{"formula": "ordered Sc0.25Ga0.75N", "sg": "Cmc2_1", "xc": "DFT-r2SCAN", "unit cell volume (96 atoms) [Å³]": 1111, "volume per atom [Å³]": 11.57}